## Cr2InB (chromium indium boride) (space group P63/mmc, no. 194)
PET-OMat-S (machine-learned potential) results
unit cell volume: 105.6 Å³
number of atoms in the cell: 8

## B11 TiAg (space group P4/nmm)
PET-MAD-S 1.6 (machine-learned potential) results
cell volume (Z = 2): 68.91 Å³

## Ba2NiWSe6 (space group Fm-3m)
DFT (PBEsol) results
cell volume V: 955.4 Å³
number of formula units Z: 4
volume per atom: 23.89 Å³

## SrBi2ZrO6 (strontium bismuth zirconium oxide) (space group R3, no. 146)
DFT (PBEsol) results
unit-cell volume (hexagonal axes, Z = 3): 465.5 Å³

## NaLiO (sodium lithium oxide) (space group P63/mmc, no. 194)
MACE-MPA-0 (machine-learned potential) results
unit cell volume: 66.11 Å³
number of formula units Z: 2

## ZrPtS4 (space group Cm)
r²SCAN+D3(BJ) results
unit cell volume (12 atoms): 240.4 Å³

## InGa3P2Bi2 (space group P-4m2, no. 115)
DFT (PBEsol) results
volume of the unit cell: 213.4 Å³
number of formula units Z: 1

## In4Se3S (space group Pm, no. 6)
HSE06+D3 results
unit cell volume (16 atoms): 469.4 Å³
volume per atom: 29.33 Å³

## Ba2BiTaO6 (barium bismuth tantalum oxide) (space group P4/mmm, no. 123)
MACE-MPA-0 (machine-learned potential) results
volume of the unit cell: 163.6 Å³
number of atoms in the cell: 10
volume per atom: 16.36 Å³

## LaOs2Si2 (lanthanum osmium silicide) (space group I4/mmm, no. 139)
HSE06 hybrid DFT results
volume of the conventional unit cell (Z = 2): 177.6 Å³
volume per atom: 17.76 Å³

## Zr2NbGeO8 (space group P-4m2, no. 115)
MACE-MPA-0 (machine-learned potential) results
cell volume: 135.1 Å³
number of formula units Z: 1

## TiNi7 intermetallic (space group P-6m2, no. 187)
PET-OMat-S (machine-learned potential) results
volume of the unit cell (8 atoms): 89.72 Å³
volume per atom: 11.22 Å³

## ScPdZn (space group Cmcm)
r2SCAN meta-GGA results
unit cell volume: 205.0 Å³
number of atoms in the cell: 12
volume per atom: 17.08 Å³

## CaIn2BaCl6 (space group R3)
HSE06 hybrid DFT results
conventional cell volume (hexagonal axes, 30 atoms): 1044 Å³

## TiMo2Si2C5 (space group P3m1, no. 156)
DFT (PBEsol) results
unit cell volume: 117.6 Å³
number of atoms in the cell: 10

## PtCu (space group P3m1)
MEAM (force field) results
volume of the unit cell (6 atoms): 82.59 Å³
volume per atom: 13.77 Å³